Simulation summary

[r2SCAN with HSE06 band edges] tetragonal ZnCaF4 (space group I4_1/a, #88), substitutional La on the Ca site, growth conditions giving the lowest defect formation energy (remark: further charges may be stable): formation energy E_f of the defect with charge +1 for a Fermi level at the top of the valence band = -4.94 eV
[r2SCAN with HSE06 band edges] cubic Sc2ZnO4 (space group Fd-3m, #227), Zn-on-Sc antisite defect, growth conditions giving the lowest defect formation energy (remark: further charges may be stable): formation energy E_f of the defect with charge +1 for a Fermi level at the top of the valence band = 2.23 eV, formation energy E_f of the defect with charge 0 for a Fermi level at the top of the valence band = 1.50 eV, formation energy E_f of the defect with charge -1 for a Fermi level at the top of the valence band = 2.71 eV
[r2SCAN with HSE06 band edges] cubic Si3N4, N-on-Si antisite defect, Wyckoff position 8a at (0.12, 0.12, 0.12), chemical potentials most favourable to the defect (remark: further charges may be stable): formation energy E_f of the defect with charge +1 for a Fermi level at the top of the valence band = 8.10 eV, formation energy E_f of the defect with charge 0 for a Fermi level at the top of the valence band = 10.11 eV, formation energy E_f of the defect with charge -1 for a Fermi level at the top of the valence band = 12.56 eV, formation energy E_f of the defect with charge -2 for a Fermi level at the top of the valence band = 16.07 eV, formation energy E_f of the defect with charge -3 for a Fermi level at the top of the valence band = 20.74 eV
[r2SCAN with HSE06 band edges] AuGeAs (space group C2), O on As's site, in the growth that favours it most: formation energy E_f of the defect with charge +1 for a Fermi level at the top of the valence band = 1.90 eV, formation energy E_f of the defect with charge 0 for a Fermi level at the top of the valence band = 2.34 eV, formation energy E_f of the defect with charge -1 for a Fermi level at the top of the valence band = 3.02 eV
[r2SCAN with HSE06 band edges] titanite-type AlCaSiO4F, vacant Si site, growth conditions giving the lowest defect formation energy: formation energy E_f of the defect with charge -2 for a Fermi level at the top of the valence band = 12.96 eV, formation energy E_f of the defect with charge -3 for a Fermi level at the top of the valence band = 16.54 eV, formation energy E_f of the defect with charge -4 for a Fermi level at the top of the valence band = 20.82 eV
[r2SCAN with HSE06 band edges] tetragonal CdHgMg2S4 (space group I-42m, #121), H at an interstitial site, growth conditions giving the lowest defect formation energy: formation energy E_f of the defect with charge +1 for a Fermi level at the top of the valence band = -0.25 eV, formation energy E_f of the defect with charge -1 for a Fermi level at the top of the valence band = 4.26 eV
[r2SCAN+rVV10 with HSE06 band edges] ReI3 (space group P21/m), Te on I's site, site 4f at 0.15 0.59 0.98, in equilibrium with the phases into which the crystal would decompose: formation energy E_f of the defect with charge +1 for a Fermi level at the top of the valence band = 1.11 eV, formation energy E_f of the defect with charge 0 for a Fermi level at the top of the valence band = 1.22 eV, formation energy E_f of the defect with charge -1 for a Fermi level at the top of the valence band = 2.23 eV
[r2SCAN+rVV10 with HSE06 band edges] MgCd2ZnSe4 (space group I-4), Al on Zn's site, in the growth that favours it most: formation energy E_f of the defect with charge +1 for a Fermi level at the top of the valence band = -1.68 eV, formation energy E_f of the defect with charge 0 for a Fermi level at the top of the valence band = 0.53 eV
[r2SCAN with HSE06 band edges] tetragonal Bi2NdO4I (space group P4/mmm, #123), substitutional Pr on the Nd site, growth conditions giving the lowest defect formation energy: formation energy E_f of the defect with charge +2 for a Fermi level at the top of the valence band = 0.66 eV, formation energy E_f of the defect with charge 0 for a Fermi level at the top of the valence band = -0.03 eV
[r2SCAN with HSE06 band edges] orthorhombic CaSrSi (space group Pnma, #62), Si interstitial, growth conditions giving the lowest defect formation energy: formation energy E_f of the defect with charge +4 for a Fermi level at the top of the valence band = 1.57 eV, formation energy E_f of the defect with charge +3 for a Fermi level at the top of the valence band = 1.41 eV, formation energy E_f of the defect with charge +2 for a Fermi level at the top of the valence band = 1.01 eV, formation energy E_f of the defect with charge +1 for a Fermi level at the top of the valence band = 1.27 eV, formation energy E_f of the defect with charge 0 for a Fermi level at the top of the valence band = 1.96 eV, formation energy E_f of the defect with charge -1 for a Fermi level at the top of the valence band = 2.74 eV
[r2SCAN+rVV10 with HSE06 band edges] triclinic In2ZnSe2S2 (space group P1, #1), substitutional F on the S site, Wyckoff position 1a at (0.62, 0.09, 0.75), chemical potentials most favourable to the defect (remark: further charges may be stable): formation energy E_f of the defect with charge +1 for a Fermi level at the top of the valence band = -0.15 eV, formation energy E_f of the defect with charge -1 for a Fermi level at the top of the valence band = 2.85 eV, formation energy E_f of the defect with charge -2 for a Fermi level at the top of the valence band = 6.00 eV
[r2SCAN with HSE06 band edges] tetragonal BeAg2GeSe4 (space group I-4, #82), vacant Ge site, growth conditions giving the lowest defect formation energy (remark: further charges may be stable): formation energy E_f of the defect with charge -4 for a Fermi level at the top of the valence band = 7.84 eV